{"compound": "Ba2 O1 Sb2 Zn2", "space_group": "P63/mmc", "method": "r2SCAN + SOC", "remark": "The undoped crystal's own electrons and holes change the coefficient by 10 μV/K or more up to 10¹⁹ per cm³ at 900 K, and the second set's often at heavier doping and lower temperature too. Those values hang on the gap, and on giving electrons and holes the same relaxation time. r2SCAN usually makes a gap too narrow. HSE06 gives these bands a gap of 0.85 eV", "intrinsic Seebeck coefficient at 600 K with DOS scattering [uV/K]": 406, "intrinsic Seebeck coefficient at 900 K with DOS scattering [uV/K]": 227}
{"compound": "Al2 S1 Se2", "space_group": "Imm2", "system": "(0 1 0) facet, 11.3-Å-thick slab", "method": "rMS-RPBEl", "calculated lowest direct bandgap [eV]": 2.844}
{"compound": "Cu2 Hg1 S3 Si1 Te1", "space_group": "Cm", "system": "T/K = 300", "method": "r2SCAN", "frequency at 50% cumulative lattice thermal conductivity [1/cm]": 29, "frequency at 90% cumulative lattice thermal conductivity [1/cm]": 83}
{"compound": "As1 K1 Zn1", "space_group": "P63/mmc", "method": "r2SCAN + SOC", "remark": "The undoped crystal's own electrons and holes change the coefficient by 10 μV/K or more up to 10¹⁸ per cm³ at 900 K, and the second set's often at heavier doping and lower temperature too. Those values hang on the gap, and on giving electrons and holes the same relaxation time. r2SCAN usually makes a gap too narrow. HSE06 gives these bands a gap of 1.15 eV", "Seebeck tensor component Saa at 600 K without doping [uV/K]": -372, "Seebeck tensor component Saa at 900 K without doping [uV/K]": -255, "intrinsic Seebeck coefficient along the c axis at 600 K [uV/K]": -721, "intrinsic Seebeck coefficient along the c axis at 900 K [uV/K]": -536}
{"compound": "Au1 Ca2 Ga3", "space_group": "Cm", "method": "r2SCAN", "electronic density of states at the Fermi level N(EF) [per eV per atom]": 0.40}
{"compound": "alpha-lanthanum metaborate", "system": "O interstitial", "method": "r2SCAN with HSE06 band edges", "remark": "further charges may be stable", "unpaired-electron count n_unp at a net charge of 0": 0.00, "unpaired-electron count n_unp at a net charge of -1": 1, "unpaired-electron count n_unp at a net charge of -2": 0.00}
{"compound": "ScTa4B6", "space_group": "Cmmm", "system": "(021) surface, ending in half a plane of Sc over Ta", "method": "r2SCAN", "displacement of surface scandium atoms away from the middle of the slab [Å]": 0.03}
{"compound": "Nb2Cr3Mn", "space_group": "R-3m", "method": "r2SCAN", "ρ_calc [g cm⁻³]": 7.80}
{"compound": "La4S4TeSe", "space_group": "C2/m", "method": "HSE06", "formation energy per atom [eV atom⁻¹]": -2.28}
{"compound": "langbeinite-type Rb2Mn2(SO4)3", "method": "r2SCAN+U", "elastic stiffness C11 [GPa]": 94.6, "elastic stiffness C12 [GPa]": 28.1, "elastic stiffness C44 [GPa]": 26.7}
{"compound": "Ba3Nb2O2(PO4)4", "space_group": "P-1", "system": "interstitial Ba", "method": "r2SCAN with HSE06 band edges", "remark": "further charges may be stable", "300 K emission peak width (FWHM) for capture of a VBM hole by the +1 charge state [eV]": 0.64}
{"compound": "Ir1 Rh3 Zn2", "space_group": "P4/mmm", "method": "r2SCAN", "hyperbolic window width [eV]": 0.00, "mean ε2 over 800–2500 nm (interband only, no Drude term)": 67}
{"compound": "orthorhombic RbO(011)/orthorhombic ZnSiN2(100) stack", "method": "r2SCAN+rVV10 with HSE06 band edges", "ΔEv (film relative to the substrate) [eV]": 2.26, "ΔEc (film relative to the substrate) [eV]": 0.875}
{"compound": "Al4 C1 N2 O1", "space_group": "I-42m", "system": "electrons as charge carriers", "method": "r2SCAN + SOC", "600 K Seebeck coefficient when doped to 1e+18 carriers per cubic centimeter [uV/K]": -469, "600 K Seebeck coefficient when doped to 1e+19 carriers per cubic centimeter [uV/K]": -274, "600 K Seebeck coefficient when doped to 1e+20 carriers per cubic centimeter [uV/K]": -108}
{"compound": "lithium hexafluorobismuthate (LiBiF6)", "space_group": "R-3", "method": "r2SCAN", "elastic stiffness C15 [GPa]": -1.5}
{"compound": "B1 C1 P1 Si1", "space_group": "R3m", "method": "r2SCAN", "formation energy per atom [eV atom⁻¹]": -0.28}
{"compound": "dicesium oxalate (Cs2C2O4)", "space_group": "P21/c", "system": "O-site N, reduced coordinates (0.23, 0.05, 0.33), position 4e", "method": "HSE06", "trap level Et − Ev (+1/0) [eV]": 3.02, "trap depth Ec − Et (+1/0) [eV]": 2.89, "trap level Et − Ev (0/-1) [eV]": 3.11, "trap depth Ec − Et (0/-1) [eV]": 2.80}
{"compound": "cubic CoSi(111)/rhombohedral LiRhO2(0001) stack", "method": "r2SCAN+rVV10", "minimum distance across the interface d_min [Å]": 1.77, "interfacial dipole energy [eV]": 3.48}
{"compound": "Fe1 I4 Na1", "space_group": "I-4", "method": "r2SCAN", "remark": "not the ground state", "formation energy per atom [eV atom⁻¹]": -0.86}
{"compound": "O12 Tc3 Ti1", "space_group": "R3m", "method": "r2SCAN", "V/N [Å3/atom]": 13.5}
{"compound": "Cs2CO3", "space_group": "Pnma", "system": "holes", "method": "r2SCAN + SOC", "remark": "The holes are so heavy that they may hop rather than move in bands, which the calculation assumes", "300 K Seebeck coefficient when doped to 1e+18 carriers per cubic centimeter [uV/K]": 768, "300 K Seebeck coefficient when doped to 1e+19 carriers per cubic centimeter [uV/K]": 570, "300 K Seebeck coefficient when doped to 1e+20 carriers per cubic centimeter [uV/K]": 372, "300 K Seebeck coefficient when doped to 1e+21 carriers per cubic centimeter [uV/K]": 174}
{"compound": "Ag1 I2 Tl1", "space_group": "I4/mcm", "method": "HSE06", "calculated direct gap Eg^dir [eV]": 2.02, "calculated band gap including spin-orbit coupling [eV]": 1.71, "calculated Eg^dir (with SOC) [eV]": 1.71}
{"compound": "CdI2-type stannic selenide", "expt.": "band gap = 1.02 eV", "method": "PBEsol+D3(BJ)", "calculated Eg [eV]": 0.55}
{"compound": "Ir1 Rb3 Rh2 Se6", "space_group": "C2/m", "method": "r2SCAN shifted to the HSE06 gap", "calculated E_onset − Eg [eV]": 0.20, "energy at which direct absorption first reaches 10 per micrometre [eV]": 2.20, "η_max of an ideal 0.5 μm thick solar cell (direct transitions only) [%]": 20.9}